We ran r2SCAN+rVV10 on C11H9ClN4O4 (space group P-1) and found that its principal EFG component V_zz at the Cl site is 35.8 ×10²¹ V/m², its EFG asymmetry parameter η at the Cl site is 0.12, its magnitude of C_Q(Cl) is 70.7 MHz and its highest zero-field quadrupole resonance frequency of the Cl nuclei is 35.4 MHz.
When La4FeSn (space group P-1) is calculated with r²SCAN, the principal EFG component V_zz at the Fe site is 1.13 ×10²¹ V/m², the EFG asymmetry parameter η at the Fe site is 0.88, the principal EFG component V_zz at the Sn site is 7.22 ×10²¹ V/m² and the EFG asymmetry parameter η at the Sn site is 0.87.
When CaI2 (calcium diiodide) (space group P-3m1, trigonal) is calculated with r2SCAN+rVV10, the principal EFG component V_zz at the Ca site is 0.171 ×10²¹ V/m², the EFG asymmetry parameter η at the Ca site is 0.00, the magnitude of C_Q(Ca) is 0.169 MHz, the highest zero-field quadrupole resonance frequency of the Ca nuclei is 0.036 MHz, the principal EFG component V_zz at the I site is -1.86 ×10²¹ V/m² and the EFG asymmetry parameter η at the I site is 0.00.
When CsHoS2 (cesium holmium sulfide) (space group P63/mmc, hexagonal) is calculated with r2SCAN+rVV10, the principal EFG component V_zz at the Cs site is -18.8 ×10²¹ V/m², the EFG asymmetry parameter η at the Cs site is 0.00, the magnitude of C_Q(Cs) is 1.56 MHz, the highest zero-field quadrupole resonance frequency of the Cs nuclei is 0.333 MHz, the principal EFG component V_zz at the S site is -0.24 ×10²¹ V/m² and the EFG asymmetry parameter η at the S site is 0.00.
We ran r2SCAN+rVV10 on ScTe4 (scandium telluride) (space group P4/mcc, tetragonal) and found that its principal EFG component V_zz at the Sc site is 0.14 ×10²¹ V/m², its EFG asymmetry parameter η at the Sc site is 0.00, its magnitude of C_Q(Sc) is 0.736 MHz, its highest zero-field quadrupole resonance frequency of the Sc nuclei is 0.158 MHz, its principal EFG component V_zz at the Te site is -50.7 ×10²¹ V/m² and its EFG asymmetry parameter η at the Te site is 1.
We ran r2SCAN+rVV10 on CsAgIn2Br8 (cesium silver indium bromide) (space group P-3, trigonal) and found that its principal EFG component V_zz at the Cs site is 0.33 ×10²¹ V/m², its EFG asymmetry parameter η at the Cs site is 0.00, its magnitude of C_Q(Cs) is 0.028 MHz, its highest zero-field quadrupole resonance frequency of the Cs nuclei is 0.006 MHz, its principal EFG component V_zz at the Ag site is -0.83 ×10²¹ V/m² and its EFG asymmetry parameter η at the Ag site is 0.00.
We ran r²SCAN on the Cu-Au-Zn compound CuAuZn6 (space group P-1, triclinic) and found that its principal EFG component V_zz at the Cu site is 2.35 ×10²¹ V/m², its EFG asymmetry parameter η at the Cu site is 0.03, its magnitude of C_Q(Cu) is 12.5 MHz and its highest zero-field quadrupole resonance frequency of the Cu nuclei is 6.25 MHz.
When the Fe-Cu-Al compound FeCu5Al2 (space group P4/mmm, tetragonal) is calculated with r²SCAN, the principal EFG component V_zz at the Fe site is 2.15 ×10²¹ V/m² and the EFG asymmetry parameter η at the Fe site is 0.00.
We ran r2SCAN+rVV10 on Ba6PtSb2N (space group P21/c) and found that its principal EFG component V_zz at the Sb site is -3.91 ×10²¹ V/m², its EFG asymmetry parameter η at the Sb site is 0.60, its magnitude of C_Q(Sb) is 51.3 MHz, its highest zero-field quadrupole resonance frequency of the Sb nuclei is 14.5 MHz, its principal EFG component V_zz at the N site is -0.75 ×10²¹ V/m² and its EFG asymmetry parameter η at the N site is 0.55.
When TlFr4SbCl12 (space group P4/mmm, tetragonal) is calculated with r2SCAN+rVV10, the principal EFG component V_zz at the Fr site is -5.84 ×10²¹ V/m², the EFG asymmetry parameter η at the Fr site is 0.35, the principal EFG component V_zz at the Tl site is 3.40 ×10²¹ V/m², the EFG asymmetry parameter η at the Tl site is 0.00, the principal EFG component V_zz at the Sb site is -0.83 ×10²¹ V/m² and the EFG asymmetry parameter η at the Sb site is 0.00.
We ran r2SCAN+rVV10 on C18H10F4N2O5Zn (space group P-1) and found that its principal EFG component V_zz at the Zn site is -2.03 ×10²¹ V/m², its EFG asymmetry parameter η at the Zn site is 0.81, its magnitude of C_Q(Zn) is 5.99 MHz and its highest zero-field quadrupole resonance frequency of the Zn nuclei is 1.63 MHz.
When YbGa2H2 (ytterbium gallium hydride) (space group P-3m1, trigonal) is calculated with r²SCAN, the principal EFG component V_zz at the Ga site is 6.24 ×10²¹ V/m², the EFG asymmetry parameter η at the Ga site is 0.00, the magnitude of C_Q(Ga) is 25.8 MHz, the highest zero-field quadrupole resonance frequency of the Ga nuclei is 12.9 MHz, the principal EFG component V_zz at the H site is 0.44 ×10²¹ V/m² and the EFG asymmetry parameter η at the H site is 0.00.
We ran r2SCAN+rVV10 on C6H12N2O2S (space group P-1, triclinic) and found that its principal EFG component V_zz at the S site is 21.8 ×10²¹ V/m², its EFG asymmetry parameter η at the S site is 0.46, its magnitude of C_Q(S) is 36.5 MHz and its highest zero-field quadrupole resonance frequency of the S nuclei is 18.9 MHz.
We ran r²SCAN on Na6OSe2 (space group P-3m1, trigonal) and found that its principal EFG component V_zz at the Na site is -2.27 ×10²¹ V/m², its EFG asymmetry parameter η at the Na site is 0.01, its magnitude of C_Q(Na) is 5.72 MHz, its highest zero-field quadrupole resonance frequency of the Na nuclei is 2.86 MHz, its principal EFG component V_zz at the O site is 3.69 ×10²¹ V/m² and its EFG asymmetry parameter η at the O site is 0.00.
We ran r²SCAN on Fe14GaAl (space group Cmmm) and found that its principal EFG component V_zz at the Ga site is 2.42 ×10²¹ V/m², its EFG asymmetry parameter η at the Ga site is 0.52, its magnitude of C_Q(Ga) is 10.0 MHz, its highest zero-field quadrupole resonance frequency of the Ga nuclei is 5.23 MHz, its principal EFG component V_zz at the Al site is 1.21 ×10²¹ V/m² and its EFG asymmetry parameter η at the Al site is 0.36.
We ran r²SCAN on NaAcC2N4 (space group I422, tetragonal) and found that its principal EFG component V_zz at the C site is -4.28 ×10²¹ V/m², its EFG asymmetry parameter η at the C site is 0.01, its principal EFG component V_zz at the N site is 0.87 ×10²¹ V/m², its EFG asymmetry parameter η at the N site is 0.64, its magnitude of C_Q(N) is 0.428 MHz and its highest zero-field quadrupole resonance frequency of the N nuclei is 0.389 MHz.
When ordered SrPt2Sb0.5As1.5 (space group P-4m2, tetragonal) is calculated with r²SCAN, the principal EFG component V_zz at the Sr site is 0.55 ×10²¹ V/m², the EFG asymmetry parameter η at the Sr site is 0.60, the magnitude of C_Q(Sr) is 4.07 MHz, the highest zero-field quadrupole resonance frequency of the Sr nuclei is 0.658 MHz, the principal EFG component V_zz at the Sb site is -14.5 ×10²¹ V/m² and the EFG asymmetry parameter η at the Sb site is 0.00.
When CaMnIn4O8 (calcium manganese indium oxide) (space group R3m, rhombohedral) is calculated with r2SCAN+U, the principal EFG component V_zz at the Ca site is 0.19 ×10²¹ V/m², the EFG asymmetry parameter η at the Ca site is 0.01, the magnitude of C_Q(Ca) is 0.189 MHz, the highest zero-field quadrupole resonance frequency of the Ca nuclei is 0.041 MHz, the principal EFG component V_zz at the Mn site is -1.13 ×10²¹ V/m² and the EFG asymmetry parameter η at the Mn site is 0.11.
We ran r²SCAN on Sc6NiSi2 (scandium nickel silicide) (space group P-62m, hexagonal) and found that its principal EFG component V_zz at the Ni site is 6.22 ×10²¹ V/m², its EFG asymmetry parameter η at the Ni site is 0.00, its magnitude of C_Q(Ni) is 24.4 MHz, its highest zero-field quadrupole resonance frequency of the Ni nuclei is 12.2 MHz, its principal EFG component V_zz at the Si site is 1.92 ×10²¹ V/m² and its EFG asymmetry parameter η at the Si site is 0.00.
We ran r²SCAN on the Tm-Co-Al compound Tm2Co2Al (space group Immm, orthorhombic) and found that its principal EFG component V_zz at the Co site is 1.65 ×10²¹ V/m², its EFG asymmetry parameter η at the Co site is 0.15, its magnitude of C_Q(Co) is 16.7 MHz, its highest zero-field quadrupole resonance frequency of the Co nuclei is 3.58 MHz, its principal EFG component V_zz at the Al site is 2.89 ×10²¹ V/m² and its EFG asymmetry parameter η at the Al site is 0.77.
When RaMn2Sb2 (radium manganese antimonide) (space group I4/mmm, tetragonal) is calculated with r2SCAN+rVV10, the principal EFG component V_zz at the Sb site is -0.84 ×10²¹ V/m², the EFG asymmetry parameter η at the Sb site is 0.00, the magnitude of C_Q(Sb) is 11.0 MHz and the highest zero-field quadrupole resonance frequency of the Sb nuclei is 3.31 MHz.
When Cu2Ge (copper germanide) (space group Pnma, orthorhombic) is calculated with r²SCAN, the principal EFG component V_zz at the Ge site is -7.78 ×10²¹ V/m², the EFG asymmetry parameter η at the Ge site is 0.71, the magnitude of C_Q(Ge) is 36.9 MHz and the highest zero-field quadrupole resonance frequency of the Ge nuclei is 5.89 MHz.
When CaNiGeH (space group P4/nmm) is calculated with r²SCAN, the principal EFG component V_zz at the H site is -0.09 ×10²¹ V/m², the EFG asymmetry parameter η at the H site is 0.00, the magnitude of C_Q(H) is 0.0060 MHz and the highest zero-field quadrupole resonance frequency of the H nuclei is 0.0045 MHz.
We ran r²SCAN on the Ta-Nb-Al compound Ta6NbAl (space group Pm-3, cubic) and found that its principal EFG component V_zz at the Ta site is 20.8 ×10²¹ V/m², its EFG asymmetry parameter η at the Ta site is 0.96, its magnitude of C_Q(Ta) is 1598 MHz, its highest zero-field quadrupole resonance frequency of the Ta nuclei is 309 MHz, its principal EFG component V_zz at the Nb site is 0.00 ×10²¹ V/m² and its principal EFG component V_zz at the Al site is 0.00 ×10²¹ V/m².
We ran r2SCAN+rVV10 on Cs2RbInAs2 (cesium rubidium indium arsenide) (space group Ibam, orthorhombic) and found that its principal EFG component V_zz at the Cs site is -9.83 ×10²¹ V/m², its EFG asymmetry parameter η at the Cs site is 0.68, its magnitude of C_Q(Cs) is 0.815 MHz, its highest zero-field quadrupole resonance frequency of the Cs nuclei is 0.166 MHz, its principal EFG component V_zz at the Rb site is -8.49 ×10²¹ V/m² and its EFG asymmetry parameter η at the Rb site is 0.29.
We ran r2SCAN+rVV10 on K6MnTe4 (potassium manganese telluride) (space group P63mc, hexagonal) and found that its principal EFG component V_zz at the Mn site is 0.086 ×10²¹ V/m², its EFG asymmetry parameter η at the Mn site is 0.00, its magnitude of C_Q(Mn) is 0.684 MHz and its highest zero-field quadrupole resonance frequency of the Mn nuclei is 0.205 MHz.
When PuYbGe2O7 (space group C2, monoclinic) is calculated with r2SCAN+U, the principal EFG component V_zz at the Ge site is 6.41 ×10²¹ V/m², the EFG asymmetry parameter η at the Ge site is 0.14, the magnitude of C_Q(Ge) is 30.4 MHz and the highest zero-field quadrupole resonance frequency of the Ge nuclei is 5.06 MHz.
When FrCeAuSe3 (space group Cmcm) is calculated with r2SCAN+rVV10, the principal EFG component V_zz at the Fr site is 15.3 ×10²¹ V/m² and the EFG asymmetry parameter η at the Fr site is 0.52.
We ran r²SCAN on Ba3Sc2TeO9 (space group P63mc) and found that its principal EFG component V_zz at the Te site is -1.21 ×10²¹ V/m² and its EFG asymmetry parameter η at the Te site is 0.00.
When Li6CuF8 (lithium copper fluoride) (space group I4/mmm, tetragonal) is calculated with r2SCAN+U, the principal EFG component V_zz at the Cu site is 29.8 ×10²¹ V/m², the EFG asymmetry parameter η at the Cu site is 0.00, the magnitude of C_Q(Cu) is 159 MHz and the highest zero-field quadrupole resonance frequency of the Cu nuclei is 79.4 MHz.
We ran r2SCAN+rVV10 on Cs3La2DySe6 (cesium lanthanum dysprosium selenide) (space group C2/m, monoclinic) and found that its principal EFG component V_zz at the La site is 5.04 ×10²¹ V/m², its EFG asymmetry parameter η at the La site is 0.04, its magnitude of C_Q(La) is 25.1 MHz and its highest zero-field quadrupole resonance frequency of the La nuclei is 5.38 MHz.
When C15H10BrFO2S (space group P-1, triclinic) is calculated with r2SCAN+rVV10, the principal EFG component V_zz at the S site is -20.0 ×10²¹ V/m², the EFG asymmetry parameter η at the S site is 0.20, the magnitude of C_Q(S) is 33.5 MHz, the highest zero-field quadrupole resonance frequency of the S nuclei is 16.9 MHz, the principal EFG component V_zz at the Br site is 73.8 ×10²¹ V/m² and the EFG asymmetry parameter η at the Br site is 0.07.